Simulation summary

MgAl2Se4 (space group #166)
functional: r2SCAN, of the electrons alone, at long wavelengths
birefringence: 0.058
refractive index: 2.297

Na4Al3Si3O12(O2) (space group C2)
functional: DFT-PBEsol
density: 2.32 g/cm³

NbW2C3 (space group #189), P = 10 GPa
functional: DFT-r2SCAN
calculated band gap: 0.0 eV

Al5AsO9 (space group Cmc21)
functional: an optimally tuned hybrid (PBE-based)
tuned share of exact exchange at short range: 35.9 %
spread of the Wannier function that it's tuned on: 0.90 Å²

KBrO3 (potassium bromate) (space group #160)
functional: r2SCAN+rVV10
density: 3.42 g/cm³
energy above competing phases: 115 meV/atom
cohesive energy: 2.91 eV/atom
experiment: density = 3.27 g/cm³

CsBr2Cl (caesium dibromochloride) (space group #10)
functional: DFT-HSE06
calculated least direct gap: 3.16 eV

KLi2AlF6 (space group #44)
functional: r2SCAN+rVV10
volume: 12 Å³/atom

YScAlN3 (space group I4mm)
functional: DFT-r2SCAN
calculated band gap: 0.8 eV

Li2AgPb (space group #216)
functional: DFT-r2SCAN
density of states within about 0.2 eV of the Fermi level: 0.262 states/eV per atom
mean Fermi velocity: 10.41 10⁵ m/s

vacancy-ordered double perovskite Cs2PdBr6 (space group Fm-3m)
functional: HSE06+D3
energy of formation: -1.1 eV/atom

WSiAs (space group #129), keeping the NbSiAs lattice
functional: r2SCAN+SOC
density of states within about 0.2 eV of the Fermi level: 0.505 states/eV per atom

Si5B2O13 (space group #1)
functional: r2SCAN+rVV10
density: 2.33 g/cm³
energy above competing phases: 39 meV/atom
cohesive energy: 6.58 eV/atom

MgCuO2 (space group #187), (0001) biaxial strain, ε_∥ = +2%, ε_⊥ = 0
functional: DFT-r2SCAN
remark: doubtful: the k-mesh, or the interpolation on it, may be too coarse
energy relative to the unstrained cell: 7.573 meV/atom

PdP4S5 (space group Pbca)
functional: r2SCAN+rVV10
static permittivity: 8

TlGdSe2 (space group #166)
functional: r2SCAN+rVV10
density: 7.42 g/cm³
energy above competing phases: -45 meV/atom
cohesive energy: 4.59 eV/atom
experiment: TlGdSe2 (monoclinic): density = 7.13 g/cm³ (X-ray)

spinel Cu2GeO4 (space group I41/amd)
functional: DFT-r2SCAN
density: 5.79 g/cm³
energy above competing phases: 36 meV/atom
cohesive energy: 4.47 eV/atom

Li2PtH3 (space group Immm)
functional: phonons alone in r2SCAN, at 300 K
mean free path of electrons at 300 K in r2SCAN: 22.5 nm

La4Fe3O12 (space group R-3)
functional: DFT-r2SCAN
largest atomic moment: 3.44 μB
magnetisation: 0.00 T
size of the spin polarisation at Fermi level: 0.0 %
lead of parallel spins over the best other order: -3 meV per magnetic atom

Cs2Na3(CN2)2(N3) (space group #42)
functional: DFT-r2SCAN
volume: 16 Å³/atom

LiLaTc2O6 (space group #155)
functional: DFT-r2SCAN
largest atomic moment: 1.48 μB
magnetisation: 0.00 T
lead of parallel spins over the best other order: -297 meV per magnetic atom

ZnGa2O4 (zinc gallium oxide) (space group #74)
functional: DFT-r2SCAN
energy of formation: -2.0 eV/atom

Li2Mn2(SO4)3 (space group #42)
functional: r2SCAN+U
largest atomic moment: 4.23 μB
magnetisation: 0.00 T
lead of parallel spins over the best other order: -4 meV per magnetic atom

SiAsBr (space group #11)
functional: DFT-HSE06
calculated band gap: 1.4 eV

Ti2CN (space group R-3m), element: Ti
functional: PBEsol, harmonic
root-mean-square displacement of Ti along one axis at 298 K by PBEsol: 0.053 Å

LaMgBN (space group #129)
functional: DFT-r2SCAN
energy of formation: -0.8 eV/atom

NaCaAcCl6 (space group #143)
functional: DFT-r2SCAN
calculated band gap: 5.7 eV

LiVO2F2 (space group #109)
functional: r2SCAN+rVV10
density: 3.41 g/cm³
energy above competing phases: 68 meV/atom
cohesive energy: 5.14 eV/atom

tetragonal BaCu2S2
functional: DFT-r2SCAN
energy of formation: -1.1 eV/atom

NiCo2B (space group #62), (001)-plane biaxial strain: +2.25%
functional: DFT-PBEsol
volume: 9 Å³/atom

K2Ga2As2O7 (space group #44)
functional: DFT-r2SCAN
density: 3.41 g/cm³
energy above competing phases: 23 meV/atom
cohesive energy: 4.36 eV/atom

SrPd4Si4 (space group #137)
functional: DFT-r2SCAN
density: 6.85 g/cm³
cohesive energy: 4.71 eV/atom
states at Fermi level: 0.305 per eV per atom

AuSn3 (space group #221)
functional: DFT-PBEsol
lowest optical phonon at the zone centre (negative if imaginary): 14.82 cm⁻¹